GGA-PBEsol run on YPt2Sn, (10-10) film, about 12 Å thick finished: unit-cell edge length a = 4.511 Å, lattice constant b = 8.957 Å, mean distance to the closest neighbouring atom = 2.714 Å, thickness between the outermost atoms = 10.05 Å
TPSSh run on Cu3VO3Te (R3m) finished: mean atomic volume = 17.2 Å^3/atom
r2SCAN meta-GGA run on LiLa2HO3 (No. 71), (101) surface plane, top layer a half-occupied layer of LiO, then O finished: Li surface-atom displacement along the outward normal, referenced to the slab center = 0.15 Å, O surface-atom displacement along the outward normal, referenced to the slab center = -0.09 Å
r2SCAN+rVV10 run on HgPdBr4 (P21/c) finished: energy above the convex hull = 23 meV atom⁻¹, cohesive energy = 2.30 eV atom⁻¹, mass density = 6.27 g/cm^3, formation energy per atom including spin-orbit coupling = -0.441 eV atom⁻¹
HSE06 hybrid DFT run on K2In2AsP (P-1) finished: average distance d_avg from As to the 3 nearest atoms = 2.740 Å
GGA-PBEsol run on ZrRhNiGa (No. 216) finished: average DOS within approximately ±0.2 eV of the Fermi level = 0.754 states/eV per atom, avg. Fermi velocity vF = 3.480 10⁵ m/s, modulus of rigidity (Hill average) = 20.89 GPa, VRH-averaged elastic modulus E = 60.37 GPa, C11 = 189.6 GPa, C12 = 179.4 GPa
r2SCAN meta-GGA run on MgCoSn (P4/nmm) finished: maximum spin moment within an atomic sphere = 1.15 μB
r2SCAN + spin-orbit coupling run on FeMoCl6 (No. 163) finished: orbital moment per Mo atom (M ∥ c) = -0.061 μB, Fe orbital moment for magnetization along [1 −1 0] = 0.046 μB, Mo orbital moment for magnetization along [1 −1 0] = -0.060 μB
LAK run on PdSi2 (C2/m) finished: calculated band gap = 0.00 eV
r2SCAN+rVV10 run on C26H22O10 (No. 2) finished: mean Bader basin volume V_Bader of C = 9.6 Å³, mean Bader basin volume V_Bader of H = 5.4 Å³, mean Bader basin volume V_Bader of O = 17.0 Å³
GGA-PBEsol run on Ba2Cu3 (No. 166) finished: C33 = 43.93 GPa, C44 = 19.79 GPa, Drude plasma energy ħω_p averaged over directions = 3.487 eV, Drude ħω_p (ab-plane component) = 3.365 eV, c-axis Drude plasma frequency = 3.719 eV, orientationally averaged ρλ figure of merit = 21.30 10⁻¹⁶ Ω m²
r2SCAN meta-GGA run on CaY2Ag2O5 (No. 59) finished: mass density = 5.81 g/cm^3, decomposition energy ΔEd (compound minus competing phases) = 126 meV atom⁻¹, cohesive energy = 5.53 eV atom⁻¹
r2SCAN+DMFT at 600 K with a fixed double counting, paramagnetic, with an assumed rate for phonons run on V3Mn15Fe3Si7 (No. 146), double counting: fixed, bands: r2scan, kelvin: 600 (remark: with mostly assumed scattering) finished: DMFT resistivity at 600 K = 164 μΩ cm, thermopower at 600 K from DMFT = 40 μV/K
r2SCAN meta-GGA run on Pb4(BO3)2(SO4) (No. 14) finished: mean Bader basin volume V_Bader of Pb = 22.7 Å³, mean Bader basin volume V_Bader of B = 1.6 Å³, mean Bader basin volume V_Bader of S = 3.6 Å³, mean Bader basin volume V_Bader of O = 15.3 Å³
GGA-PBEsol run on TaCo8 (No. 139), (110) surface plane, 10.6 Å thin film finished: γ_surf = 2.99 J/m^2
r2SCAN+rVV10 run on Y4MnSe7 (Cm) finished: mean atomic volume = 24.8 Å^3/atom
MACE-MPA-0 (machine-learned potential) run on Pd2Pt7AuAg (No. 8), +1% equibiaxial strain in (010) finished: mean atomic volume = 16.0 Å^3/atom
r2SCAN+rVV10 run on Sn5Te6 (No. 166) finished: exfoliation energy (E_exf) = 21.3 meV/Å², E_exfoliation = 32 meV atom⁻¹, monolayer DOS at EF = 0.36 per eV per atom, single-layer work function Φ = 5.03 eV, layer thickness between outermost atomic planes = 18.52 Å
r2SCAN+U run on CaCo3(CO3)4 (No. 1) finished: ΔEf = -1.75 eV atom⁻¹
r2SCAN+rVV10 with HSE06 band edges run on Fm-3m BaS(100) on Pbam Pb3O4(100) finished: valence band step from Pb3O4 to BaS = 0.447 eV, conduction band step from Pb3O4 to BaS = 1.77 eV
HSE06 hybrid DFT run on Ni4Mn3Fe2Si3O16 (No. 160) finished: calculated direct band gap = 2.04 eV
r2SCAN meta-GGA run on Pd8GeAs2 (No. 12) finished: imaginary part of the dielectric constant due to interband transitions at 3 eV = 11, imaginary part of the dielectric constant due to interband transitions at 5 eV = 7.0
r2SCAN meta-GGA run on CaPdScO4 (No. 15) finished: maximum spin moment within an atomic sphere = 0.44 μB, mean spin-splitting energy over the uppermost 1 eV of the occupied bands = 0.043 eV, avg. spin splitting (CBM to CBM + 1 eV) = 0.050 eV, min E(other magnetic orders) − min E(altermagnetic orders) = -3.3 meV per magnetic atom
r2SCAN meta-GGA run on ZnC4H4Se4 (C2) (remark: doubtful) finished: mh* (harmonic average over directions) = 2.277 mₑ
r2SCAN+rVV10 run on Ag5Te6 (No. 12) finished: imaginary part of the dielectric constant due to interband transitions at 3 eV = 1.5, imaginary part of the dielectric constant due to interband transitions at 5 eV = 6.8
r2SCAN meta-GGA run on Sc2IrO6 (No. 136), (001) surface plane, top layer Sc, then 2 O finished: Ir magnetic moment (topmost sites, within atomic spheres) = 1.03 μB
r2SCAN+rVV10 run on KN3 (100)/InSiTe3 (0001) interface finished: ideal work of separation = 0.220 J/m^2, shortest interfacial contact distance = 3.36 Å, interfacial dipole energy = -0.164 eV
r2SCAN+U+rVV10 run on CdCl2-type nickel(II) chloride (No. 166) finished: Ni-site Vzz = 0.26 ×10²¹ V/m², electric field gradient asymmetry η at the nickel nucleus = 0.00, modulus of the nickel nuclear quadrupole coupling e²Qq/h = 1.00 MHz, highest nuclear quadrupole resonance frequency of nickel = 0.500 MHz, Cl-site Vzz = -3.11 ×10²¹ V/m², electric field gradient asymmetry η at the chlorine nucleus = 0.00
r2SCAN+rVV10 run on BiSb2Se5 (C2/m) finished: mean atomic volume = 28.3 Å^3/atom
PBEsol+DMFT run on CoTaNbSe6 (No. 8) finished: largest persistent d-electron local moment in the paramagnet = 0.897 μB, max. instantaneous d moment = 1.684 μB, mass enhancement factor = 2.681
r2SCAN meta-GGA run on HfZr2Ni2Pd2Sb4 (No. 6) finished: shear modulus = 38.9 GPa, Young's modulus = 105 GPa, Poisson ratio (ν) = 0.35, mass density = 8.92 g/cm^3, K = 112 GPa
r2SCAN+D3(BJ) run on TaSe2 (tantalum diselenide) (No. 187), -2% equibiaxial strain in (0001) finished: perpendicular strain ε⊥ along the (0001) normal = 0.594 %